Calculated properties

* V$_2$WTi$_2$C$_5$ (vanadium tungsten titanium carbide) (space group R$\bar{3}$m): PBEsol unit cell volume (hexagonal axes) 284.5 Å³, number of atoms in the cell 30, volume per atom 9.484 Å³
* NbSnS$_4$ (niobium tin sulfide) (space group P2/m): PBE+D3(BJ) cell volume V 126.7 Å³, number of atoms in the cell 6
* TiNb$_2$Ge (titanium niobium germanide) (space group Cmcm): PBEsol volume of the conventional unit cell 260.4 Å³, number of formula units Z 4
* intermetallic Fe$_3$Al (space group I4/mmm): r2SCAN conventional cell volume 97.04 Å³, number of atoms in the cell 8, volume per atom 12.13 Å³
* cubic SrHfO$_3$ (space group Pm$\bar{3}$m): PET-OMAD-S (machine-learned potential) unit cell volume 68.75 Å³, number of formula units Z 1
* intermetallic Y$_3$Mn$_3$ZnGa$_2$ (space group P$\bar{6}$2m): r2SCAN unit cell volume 185.2 Å³, number of atoms in the cell 9
* Cl6 Cs2 Li1 Sb1 (space group No. 225): r²SCAN+rVV10 conventional cell volume (Z = 4) 1130 Å³
* SrNiTeO$_6$ (space group P312): PBEsol unit cell volume (Z = 1) 118.2 Å³
* KBaFeO3 (space group Cmce): PBE+U volume of the conventional unit cell (48 atoms) 889.0 Å³
* Sn$_3$GeO$_4$ (space group Cm): rev-vdW-DF2 unit-cell volume 274.7 Å³, number of formula units Z 2
* Cu2O (space group Pn-3m): rigid-ion Morse (force field) unit-cell volume 77.88 Å³, number of atoms in the cell 6
* Co$_6$PbSb (cobalt lead antimonide) (space group P4/mmm): MACE-MPA-0 (machine-learned potential) cell volume (Z = 1) 106.1 Å³
* spinel CuV$_2$S$_4$: r2SCAN unit cell volume (Z = 8) 958.7 Å³
* Y$_2$NiZnO$_6$ (yttrium nickel zinc oxide) (space group C2/m): PBEsol cell volume 212.6 Å³, number of formula units Z 2
* MgCdSi$_2$Sb$_3$P (space group P1): PET-OMat-S (machine-learned potential) conventional cell volume 226.3 Å³, number of formula units Z 1
* Bi(TeO$_3$)I (space group P2$_1$/c): HSE06 cell volume V (24 atoms) 541.0 Å³
* SnSi$_2$CGe$_2$ (space group Imm2): PET-MAD-S 1.6 (machine-learned potential) conventional cell volume 228.2 Å³, number of atoms in the cell 12
* KCuTe (potassium copper telluride) (space group P6$_3$/mmc): r2SCAN unit-cell volume (6 atoms) 171.9 Å³
* rock-salt ScSe (space group Fm-3m): LDA cell volume V 152.5 Å³, number of formula units Z 4, volume per atom 19.06 Å³
* intermetallic Pt$_4$NiCu$_4$ (space group I4/mmm): r2SCAN volume of the conventional unit cell 238.3 Å³, number of atoms in the cell 18
* fluoborite (Mg$_3$(BO$_3$)F$_3$): r2SCAN volume of the conventional unit cell (Z = 2) 207.4 Å³, volume per atom 10.37 Å³
* Ca$_2$Pd$_3$O$_8$ (calcium palladium oxide) (space group R$\bar{3}$m): r2SCAN unit cell volume (hexagonal axes) 501.5 Å³, number of atoms in the cell 39
* CaAuAs (calcium gold arsenide) (space group P$\bar{6}$m2): SCAN+rVV10 volume of the conventional unit cell 66.25 Å³, number of atoms in the cell 3, volume per atom 22.08 Å³
* intermetallic Ag$_2$CuSn (space group Fm$\bar{3}$m): r2SCAN unit cell volume (16 atoms) 279.7 Å³